Simulation summary

DFT (r2SCAN) predicts that a random substitutional alloy of Sc2S0.75Se2.25 [Fddd] has an enthalpy of mixing of 5.0 meV per atom, an Ω (regular solution model) of 0.045 eV per shared site, a crystallographic density Dx of 4.12 g/cm³ and a (V − V_Vegard)/V_Vegard of 0.0 %. DFT (r2SCAN) predicts that orthorhombic YFeO3 [Pnma] (remark: with HSE06's ε∞) has a maximum phonon frequency at Γ with the non-analytical term correction of 689 cm^-1. hybrid DFT (HSE06) gives the (111) surface of TeSe2 [C2/m] (ending in half a plane of TeSe2 over TeSe2, from the bulk band edges) a conduction band minimum below the vacuum level of 4.03 eV. r2SCAN+rVV10 gives SrAsS3 [P2_1/c] an energy above the ground-state hull of 0.0 meV per atom, a cohesive energy of 3.96 eV/atom and a crystallographic density Dx of 3.45 g/cm³. DFT (r2SCAN) gives the lanthanum silver fluoride LaAg5F8 [I-4m2] a frequency of the most intense IR-active phonon of 203 cm^-1, an IR intensity of the most intense mode of 658 km/mol, a ΣI_IR of 3040 km/mol and an ωLO,max of 378 cm^-1. hybrid DFT (HSE06) predicts that Sc2Zr2Cu intermetallic [I4/mmm] (on the lattice of Sc2Zr2Ag) has an average DOS within approximately ±0.2 eV of the Fermi level of 1.213 states/eV per atom. DFT (PBEsol) predicts that Cu3SbS4 [P-43m] (-1% biaxial strain in the (110) plane) has an average DOS within approximately ±0.2 eV of the Fermi level of 0.469 states/eV per atom, an E_strain of 0.742 meV per atom and an average in-plane stress (tensile positive) of -0.495 GPa. r2SCAN+U predicts that holmium chromate [I4_1/amd] (remark: 4f moments left out) has a site magnetic moment (max.) of 0.80 μB, a magnetization of 0.15 T and an energy of the lowest non-ferromagnetic order relative to the ferromagnetic state of 5 meV per magnetic atom. DFT (r2SCAN) gives TaAuAl [P4/nmm] a ρλ along the worst axis of 31.3 ×10⁻¹⁶ Ω m². r2SCAN shifted to the HSE06 gap gives the strontium silver aluminum fluoride SrAgAlF6 [P-31c] a refractive index perpendicular to the c axis at 589 nm of 1.49 and a c-axis refractive index at 589 nm of 1.48. DFT (r2SCAN) predicts that La2Y2In3 intermetallic [Cmmm] has an average partial charge on lanthanum by Bader partitioning of 0.60 e, an average partial charge on yttrium by Bader partitioning of 1.38 e and an average partial charge on indium by Bader partitioning of -1.32 e. r2SCAN + SOC predicts that conduction-band electrons in Ba3GeO5 [P-43m] has a thermopower S with 1e+18 carriers/cm³ at 900 K of -525 μV K⁻¹, a thermopower S with 1e+19 carriers/cm³ at 900 K of -328 μV K⁻¹ and a thermopower S with 1e+20 carriers/cm³ at 900 K of -148 μV K⁻¹.